Crystal	Symmetry	System	Functional	Remark	Result
alpha-Zr	P63/mmc	La as a dilute alloying solute	r2SCAN	it replaces Zr	enthalpy of solution from the pure element 0.77 eV; E_sol at the solubility limit 0.77 eV; misfit volume ΔV 8.9 Å³ per solute atom; binding energy E_b of the most strongly bound adjacent solute–vacancy pair 0.48 eV
ScMnGe	P-62m	Se as a dilute alloying solute	r2SCAN	it replaces Ge; with a chemical potential of -1.44 eV for the replaced atom	enthalpy of solution from the pure element -1.99 eV